DFT results

Task: estimate the PET-OMat-S (machine-learned potential) result for GeSi4C4Sn [I-4].
Answer: bulk modulus 153 GPa

Q: What does DFT-r2SCAN give for Mg4NiGa [I4/mcm]?
A: The interband ε2 (3 eV) is 11 and the interband ε2 (5 eV) is 2.8.

Task: estimate the DFT-r2SCAN result for Mn5Rh4Au4Sn [P4/nmm].
Answer: net magnetic moment 0.35 μB per atom

Q: What does DFT-HSE06 give for Ni4CoPdSe8 [F-43m]?
A: The computed band gap is 0.00 eV.

Task: estimate the DFT-r2SCAN result for half-Heusler HoPtSb.
Answer: electron density of states mass 0.055 m_e, effective density of conduction states at 300 K 3.2e+17 per cm³, distance to the next conduction band 1.19 eV, hole mass 0.23 m_e, hole density of states mass 0.77 m_e and effective density of valence states at 300 K 1.7e+19 per cm³

Task: estimate the MACE-MPA-0 (machine-learned potential) result for Ba3MgTa2Se9 [P-3m1] (remark: without LO-TO splitting).
Answer: highest zone-center phonon frequency 267 cm⁻¹

Q: What does r2SCAN+rVV10 give for Bi2HfS5 [Cmcm]?
A: The mean electron effective mass is 0.74 electron masses.

Task: estimate the DFT-r2SCAN result for Ca3Fe2O7 [P2_1].
Answer: volume 11.3 Å³ per atom

Q: What does DFT-PBEsol give for RuCu5 [R32]?
A: The lowest optical phonon at the zone centre (negative if imaginary) is 106.6 cm⁻¹, the resistivity from phonons at 300 K (in the basal plane) is 19.46 μΩ cm, the resistivity from phonons at 300 K (along c) is 27.10 μΩ cm, the electron-phonon coupling constant λ is 0.164 and the electrons' mean free path at 300 K is 6.948 nm.

Q: What does DFT-r2SCAN give for LaAuGa2 [Cmcm]?
A: The formation energy is -0.74 eV per atom.

Q: What does rMS-RPBEl give for Sr2Au3Si [Pmm2]?
A: The formation energy is -0.65 eV per atom.

Q: What does DFT-r2SCAN give for Mg2HfSnO6 [R3] (remark: signs depend on the cell's orientation)?
A: The Pockels coefficient (r33) is 3.14 pm/V, the Pockels coefficient (r13) is -1.90 pm/V, the Pockels coefficient (r22) is -1.04 pm/V, the Pockels coefficient (r11) is 0.39 pm/V, the Pockels coefficient (r41) is 0.28 pm/V and the Pockels coefficient (r51) is 0.01 pm/V.

Q: What does DFT-r2SCAN give for Ni2RhCu5 [Pbam]?
A: The unscreened plasma energy of free electrons is 3.37 eV, the least unscreened plasma energy over polarisations is 3.04 eV, the plasmonic quality −ε1/ε2 at 633 nm is 0.51, the sunlight absorbed by an opaque piece is 31 %, the daylight through a 10 nm film is 23 % and the width of hyperbolic range is 0.00 eV.

Task: estimate the r2SCAN+rVV10 result for Sr3ZnAs3 [Cmce].
Answer: mean Bader basin volume (Sr) 20.4 Å³, mean Bader basin volume (Zn) 14.5 Å³ and mean Bader basin volume (As) 40.2 Å³

Q: What does r2SCAN+rVV10 give for Tl2CdSiTe4 [I-42m]?
A: The mean electron effective mass is 0.52 electron masses.

Task: estimate the DFT-r2SCAN result for Cu3NbTe2S2 [Cmm2].
Answer: electrons per atom (filled shells, Cu 3d) 9.7, band centre from the valence band top (filled shells, Cu 3d) -2.46 eV, electrons per atom (filled shells, Nb 4d) 4.3, band centre from the valence band top (filled shells, Nb 4d) -3.30 eV, electrons per atom (filled shells, Te 5s) 1.8 and band centre from the valence band top (filled shells, Te 5s) -11.33 eV

Q: What does r2SCAN+rVV10 give for Li2Mg4Pd4GeSb3 [Cmm2]?
A: The width of the clear window above the lowest plasmon is 0.00 eV, the width of the hyperbolic range of photon energy is 0.00 eV, the chroma C* is 25, the lightness L* is 55, the redness a* is -12 and the yellowness b* is -22.

Task: estimate the HISS result for Ca2RhCuGa [Imm2].
Answer: lowest optical phonon at the zone centre (negative if imaginary) 106.8 cm⁻¹

Task: estimate the DFT-r2SCAN result for Sr2Zn3CdO6 [C2] (keeping the Ba2Zn3CdO6 lattice).
Answer: lowest optical phonon at the zone centre (negative if imaginary) -72.90 cm⁻¹

Q: What does DD-RSH-CAM give for substitutional Ho on the Cd site (HoCd) in CdPtGeO5 [C2/c] (remark: further charges may be stable; 4f levels left out)?
A: The transition level above valence band (+1/0) is 2.46 eV and the transition level below conduction band (+1/0) is 0.95 eV.

Q: What does DFT-r2SCAN give for In4GaP4Sb [Imm2]?
A: The mean electron effective mass is 0.06 electron masses.

Q: What does r2SCAN+U give for Mo/O site exchange in molybdenum sesquioxide [R-3c] (charge: 0) (remark: ends as another defect, in which an exchanged atom lies far from the site that it was given)?
A: The energy to exchange two nearby atoms is 11.50 eV.

Task: estimate the DFT-r2SCAN result for LaAu2Zn3 [P6/mmm].
Answer: width of hyperbolic range 0.00 eV and mean interband ε2 from 800 to 2500 nm 39

Task: estimate the r2SCAN shifted to the HSE06 gap result for CsZn4(BO3)3 [P2/c].
Answer: onset of direct absorption at 1 per μm 5.50 eV, computed onset above band gap 0.68 eV, onset of direct absorption at 10 per μm 6.80 eV, direct absorption at 589 nm 0.00 per μm and efficiency of an ideal solar cell 0.5 μm thick by direct absorption 0.0 %